Calculated properties

At the r²SCAN+rVV10 level, the NiTe<sub>2</sub>/1L-WSi<sub>2</sub>N<sub>4</sub> contact shows an unrelaxed W<sub>sep</sub> of 0.286 J/m², a monolayer–substrate separation of 3.55 Å, a WF of the contact of 4.67 eV and a vacuum level shift on adding the 2D layer of -0.234 eV.
According to r²SCAN+rVV10, the Ta(110)/1L-HfS<sub>2</sub> contact (remark: the sheet didn't stay whole) has an unrelaxed W<sub>sep</sub> of 2.820 J/m², a monolayer–substrate separation of 1.95 Å, a WF of the contact of 4.988 eV and a vacuum level shift on adding the 2D layer of -0.015 eV.
At the r²SCAN+rVV10 level, the Cu(110)/1L-GaS contact shows an unrelaxed W<sub>sep</sub> of 0.746 J/m², a monolayer–substrate separation of 2.18 Å, a WF of the contact of 4.47 eV and a vacuum level shift on adding the 2D layer of -0.384 eV.
At the r²SCAN+rVV10 level, the VN(100)/1L-arsenene contact shows an unrelaxed W<sub>sep</sub> of 0.605 J/m², a monolayer–substrate separation of 2.865 Å, a WF of the contact of 3.768 eV and a vacuum level shift on adding the 2D layer of 0.223 eV.
According to r²SCAN+rVV10, monolayer WSSe (Se side down) on CoSi2(111) has an unrelaxed W<sub>sep</sub> of 0.372 J/m², a monolayer–substrate separation of 3.247 Å, a WF of the contact of 5.289 eV and a vacuum level shift on adding the 2D layer of 0.390 eV.
At the r²SCAN+rVV10 level, the Pt(111)/1L-GeS contact (remark: the sheet didn't stay whole) shows an unrelaxed W<sub>sep</sub> of 2.47 J/m², a monolayer–substrate separation of 2.08 Å, a WF of the contact of 5.85 eV and a vacuum level shift on adding the 2D layer of -1.28 eV.
According to r²SCAN+rVV10, the Zn(0001)/1L-Bi<sub>2</sub>Se<sub>3</sub> contact has an unrelaxed W<sub>sep</sub> of 0.433 J/m², a monolayer–substrate separation of 2.973 Å, a WF of the contact of 4.465 eV and a vacuum level shift on adding the 2D layer of 0.241 eV.
According to r²SCAN+rVV10, the NbSe<sub>2</sub>/1L-GeS contact has an unrelaxed W<sub>sep</sub> of 0.327 J/m², a monolayer–substrate separation of 3.17 Å, a WF of the contact of 5.75 eV and a vacuum level shift on adding the 2D layer of -0.420 eV.
At the r²SCAN+rVV10 level, the ZrN(100)/1L-WSe<sub>2</sub> contact shows an unrelaxed W<sub>sep</sub> of 0.882 J/m², a monolayer–substrate separation of 3.03 Å, a WF of the contact of 2.21 eV and a vacuum level shift on adding the 2D layer of 1.55 eV.
According to r²SCAN+rVV10, the NbN(100)/1L-WS<sub>2</sub> contact has an unrelaxed W<sub>sep</sub> of 1.01 J/m², a monolayer–substrate separation of 2.82 Å, a WF of the contact of 3.21 eV and a vacuum level shift on adding the 2D layer of 0.902 eV.
According to r²SCAN+rVV10, the Cu(110)/1L-Sb<sub>2</sub>Te<sub>3</sub> contact (remark: the sheet didn't stay whole) has an unrelaxed W<sub>sep</sub> of 1.307 J/m², a monolayer–substrate separation of 2.095 Å, a WF of the contact of 4.460 eV and a vacuum level shift on adding the 2D layer of -0.175 eV.
According to r²SCAN+rVV10, monolayer MoSe2 on Td-WTe2 has an unrelaxed W<sub>sep</sub> of 0.274 J/m², a monolayer–substrate separation of 3.49 Å, a WF of the contact of 4.59 eV and a vacuum level shift on adding the 2D layer of 0.0837 eV.
At the r²SCAN+rVV10 level, monolayer PtSe2 on Ir(100) shows an unrelaxed W<sub>sep</sub> of 1.87 J/m², a monolayer–substrate separation of 2.25 Å, a WF of the contact of 5.76 eV and a vacuum level shift on adding the 2D layer of -0.697 eV.
At the r²SCAN+rVV10 level, the Rh(100)/1L-PtSe<sub>2</sub> contact shows an unrelaxed W<sub>sep</sub> of 2.003 J/m², a monolayer–substrate separation of 2.159 Å, a WF of the contact of 5.208 eV and a vacuum level shift on adding the 2D layer of -0.140 eV.
At the r²SCAN+rVV10 level, the VSe<sub>2</sub>/1L-BiOI contact shows an unrelaxed W<sub>sep</sub> of 0.245 J/m², a monolayer–substrate separation of 3.54 Å and a WF of the contact of 5.22 eV.
At the r²SCAN+rVV10 level, the Ta<sub>2</sub>Se/1L-WS<sub>2</sub> contact shows an unrelaxed W<sub>sep</sub> of 0.346 J/m², a monolayer–substrate separation of 3.297 Å, a WF of the contact of 3.759 eV and a vacuum level shift on adding the 2D layer of 0.315 eV.
According to r²SCAN+rVV10, the Mg(0001)/1L-GeS contact has an unrelaxed W<sub>sep</sub> of 0.672 J/m², a monolayer–substrate separation of 2.637 Å, a WF of the contact of 3.856 eV and a vacuum level shift on adding the 2D layer of 0.212 eV.
At the r²SCAN+rVV10 level, monolayer MoTe2 on TiS2 shows an unrelaxed W<sub>sep</sub> of 0.315 J/m², a monolayer–substrate separation of 3.491 Å, a WF of the contact of 5.943 eV and a vacuum level shift on adding the 2D layer of -0.857 eV.
According to r²SCAN+rVV10, the NiAl(110)/1L-SnSe contact has an unrelaxed W<sub>sep</sub> of 1.092 J/m², a monolayer–substrate separation of 2.52 Å, a WF of the contact of 4.895 eV and a vacuum level shift on adding the 2D layer of -0.543 eV.
According to r²SCAN+rVV10, the Ru(11-20)/1L-GeSe contact (remark: the sheet didn't stay whole) has an unrelaxed W<sub>sep</sub> of 4.349 J/m² and a WF of the contact of 4.421 eV.
At the r²SCAN+rVV10 level, monolayer h-BN on Ag(100) shows an unrelaxed W<sub>sep</sub> of 0.399 J/m², a monolayer–substrate separation of 3.243 Å, a WF of the contact of 4.286 eV and a vacuum level shift on adding the 2D layer of -0.785 eV.
According to r²SCAN+rVV10, the TaN(110)/1L-PtSe<sub>2</sub> contact (remark: the sheet didn't stay whole) has an unrelaxed W<sub>sep</sub> of 2.99 J/m², a monolayer–substrate separation of 2.29 Å, a WF of the contact of 4.33 eV and a vacuum level shift on adding the 2D layer of 0.678 eV.
At the r²SCAN+rVV10 level, monolayer WSi2N4 on Ag(111) shows an unrelaxed W<sub>sep</sub> of 0.456 J/m², a monolayer–substrate separation of 3.07 Å, a WF of the contact of 4.55 eV and a vacuum level shift on adding the 2D layer of -1.10 eV.
According to r²SCAN+rVV10, the W(110)/1L-ZrSe<sub>2</sub> contact (remark: the sheet didn't stay whole) has an unrelaxed W<sub>sep</sub> of 2.18 J/m², a monolayer–substrate separation of 2.24 Å, a WF of the contact of 4.92 eV and a vacuum level shift on adding the 2D layer of -0.0291 eV.
According to r²SCAN+rVV10, the RhTe<sub>2</sub>/1L-PtTe<sub>2</sub> contact has an unrelaxed W<sub>sep</sub> of 0.553 J/m², a monolayer–substrate separation of 2.935 Å, a WF of the contact of 5.180 eV and a vacuum level shift on adding the 2D layer of -0.486 eV.
According to r²SCAN+rVV10, monolayer MoSSe (Se side down) on Al(110) has an unrelaxed W<sub>sep</sub> of 0.597 J/m², a monolayer–substrate separation of 2.625 Å and a WF of the contact of 4.096 eV.
At the r²SCAN+rVV10 level, the Ta(100)/1L-GaSe contact (remark: the sheet didn't stay whole) shows an unrelaxed W<sub>sep</sub> of 5.39 J/m², a monolayer–substrate separation of 1.61 Å, a WF of the contact of 3.99 eV and a vacuum level shift on adding the 2D layer of 1.15 eV.
According to r²SCAN+rVV10, the Fe(110)/1L-MoSi<sub>2</sub>N<sub>4</sub> contact has an unrelaxed W<sub>sep</sub> of 0.447 J/m², a monolayer–substrate separation of 3.156 Å, a WF of the contact of 4.808 eV and a vacuum level shift on adding the 2D layer of -0.984 eV.
At the r²SCAN+rVV10 level, the graphite/1L-Sb<sub>2</sub>Te<sub>3</sub> contact shows an unrelaxed W<sub>sep</sub> of 0.281 J/m², a monolayer–substrate separation of 3.59 Å, a WF of the contact of 4.34 eV and a vacuum level shift on adding the 2D layer of 0.290 eV.